Compound, Symmetry, Method, Remark, Result, measured
Sr3Pd2P4, C2/m, DFT (r2SCAN), -, superconducting T_c for a Coulomb pseudopotential of 0.10 5.3 K; superconducting T_c for a Coulomb pseudopotential of 0.16 2.7 K, -
P63/m Ba4Ta2O9(0001) on R-3m GaGeTe(0001), -, r2SCAN+rVV10 with HSE06 band edges, -, valence band offset of Ba4Ta2O9 with respect to GaGeTe -0.19 eV; conduction band offset of Ba4Ta2O9 with respect to GaGeTe 4.61 eV, -
CdCN3H6I3, Cc, r2SCAN+rVV10, -, elastic stiffness constant C11 16.0 GPa; elastic stiffness constant C12 8.7 GPa; elastic stiffness constant C13 5.8 GPa; elastic stiffness constant C22 23.8 GPa; elastic stiffness constant C23 9.7 GPa; elastic stiffness constant C33 21.5 GPa, -
TaCl4 (tantalum(IV) chloride), "C2/m, no. 12", DFT (PBEsol), -, heat of formation -1.39 eV/atom, "formation enthalpy -705 kJ/mol, or -1.461 eV/atom (monoclinic, 298 K)"
N1 Na1 Sn1, "P6_3mc, no. 186", r2SCAN and r2SCAN+rVV10, -, static dielectric constant 12.0, -
Mo1 O7 Y2, "Immm, no. 71", r2SCAN+rVV10, -, ρ 5.09 g cm⁻³; energy relative to competing phases 343 meV/atom; E_coh per atom 6.06 eV/atom, -
monolayer ZrSe2 on RhTe2, -, r2SCAN+rVV10 with HSE06 band edges, "this method failed a lab check: a barrier's change between two contacts, against spectra", barrier height Φ_Bn 0.27 eV; barrier height Φ_Bp 0.773 eV, -
Cu3 In1 Pd12, "P4/mmm, no. 123", DFT (r2SCAN), -, elastic stiffness constant C11 208 GPa; elastic stiffness constant C12 155 GPa; elastic stiffness constant C13 158 GPa; elastic stiffness constant C33 207 GPa; elastic stiffness constant C44 68.8 GPa; elastic stiffness constant C66 66.2 GPa, -
P4/nmm BiOF(001) on Fd-3m Si(100), -, r2SCAN+rVV10 with HSE06 band edges, -, valence band offset of BiOF with respect to Si -3.59 eV; conduction band offset of BiOF with respect to Si -0.506 eV, -
a-(Al2O3)0.437(CaO)0.413(P2O5)0.151, -, r2SCAN+rVV10, a learned potential made the glass; this method failed its lab check; its conductivities tend to be low, Allen-Feldman thermal conductivity at 100 K 0.472 W/m-K; Allen-Feldman thermal conductivity at 150 K 0.665 W/m-K; Allen-Feldman thermal conductivity at 200 K 0.797 W/m-K; Allen-Feldman thermal conductivity at 250 K 0.889 W/m-K; Allen-Feldman thermal conductivity at 400 K 1.04 W/m-K; Allen-Feldman thermal conductivity at 500 K 1.09 W/m-K, -
Cr1 Ir1 O6 Zn1, "P4_2nm, no. 102", DFT (r2SCAN), -, electric field gradient (EFG) V_zz at zinc nuclei 1.16 ×10²¹ V/m²; unsigned quadrupole coupling constant (QCC) of Zn 3.42 MHz; highest pure quadrupole resonance frequency of zinc 0.987 MHz; electric field gradient (EFG) V_zz at chromium nuclei -2.71 ×10²¹ V/m²; asymmetry parameter of the electric field gradient at Cr 0.06, -
C1 Ga1 Ti3, "Pm-3m, no. 221", DFT (r2SCAN), -, bulk modulus B 163 GPa, -
Ni8ZnSi2, Immm, DFT (r2SCAN), -, ε_1 at 633 nm -11; dielectric loss factor ε″ at 633 nm wavelength 19, -
zincblende beryllium selenide, -, "a thermal average over PBEsol's bands (fitted to HSE06's, with spin-orbit coupling)", -, conductivity effective mass of holes from the HSE06 band structure 0.539 m0, -
Cl3 I1 Sn2, "C2/m, no. 12", r2SCAN+rVV10, -, DOS effective mass m_d* of the conduction band 0.66 m0; effective density of states at the conduction band edge at 300 K 1.4e+19 per cm³; CB1–CB2 separation 0.61 eV; effective mass of a hole (m*_h) 2.9 m0; hole DOS mass m_dh 4.7 m0; valence-band effective DOS at 300 K 2.6e+20 per cm³, -
C1 Sn2, "C2/m, no. 12", DFT (r2SCAN), -, cell volume per atom 28.2 Å3/atom, -